Within PBEsol, Ag7Pb (space group Fm-3m, #225) is found to have a lowest q = 0 optical phonon frequency ν_opt (minus sign if imaginary) of 54.12 cm^-1.
Within r²SCAN+rVV10, MnS6F2 (space group C2/m, #12) is found to have an energy of exfoliation of 24.9 meV/Å^2, an energy cost per atom of exfoliating a layer of 88 meV per atom, an ionization potential (IP) of the isolated layer of 5.69 eV and an electron affinity of an isolated layer of 4.05 eV.
Within HSE06, a La2OSe2(110) slab (space group Cmc21, #36) (t_film = 4.0 Å) is found to have a surface ionization potential of 4.90 eV.
Y8Ge3PS4 (space group R-3m, #166) was studied in r2SCAN, where its reflectance at 450 nm equals 31 %, its reflectance at 550 nm equals 33 %, its reflectance at 633 nm equals 36 % and its reflectance at 650 nm equals 36 %.
Holes in Rb2PtF6 (space group P-3m1) was studied in HSE06 with spin–orbit coupling (remark: The holes are so heavy that they may hop rather than move in bands, which the calculation assumes), where its thermopower at 300 K for a doping level of 1e+18 cm⁻³ equals 842 μV/K, its thermopower at 300 K for a doping level of 1e+19 cm⁻³ equals 643 μV/K, its thermopower at 300 K for a doping level of 1e+20 cm⁻³ equals 444 μV/K and its thermopower at 300 K for a doping level of 1e+21 cm⁻³ equals 241 μV/K.
Within r²SCAN+rVV10, amorphous Si39Hf36Al25 oxide (remark: a learned potential made the glass; this method failed its lab check; its conductivities tend to be low) is found to have an AF thermal conductivity at 100 K of 0.329 W/(m·K), an AF thermal conductivity at 150 K of 0.459 W/(m·K), an AF thermal conductivity at 200 K of 0.554 W/(m·K), an AF thermal conductivity at 250 K of 0.626 W/(m·K), an AF thermal conductivity at 400 K of 0.753 W/(m·K) and an AF thermal conductivity at 500 K of 0.798 W/(m·K).
K2Bi2Al2O7 (space group P-3m1, #164) was studied in r2SCAN, where its energy above the ground-state hull equals 11 meV per atom, its cohesive energy (E_coh) equals 4.78 eV per atom, its mass per unit volume equals 4.77 g/cm3 and its spin-orbit-corrected formation energy per atom equals -2.158 eV per atom.
Within r²SCAN+U, RbCrMo2O8 (space group P-3m1, #164) is found to have a ∂E_g/∂p of -17.9 meV/GPa, a calculated bandgap volume deformation potential α_V of 0.51 eV, a calculated dE_g^dir/d ln V of 0.44 eV, a d ln M/d ln V of 0.04 and a bulk modulus of 28.4 GPa.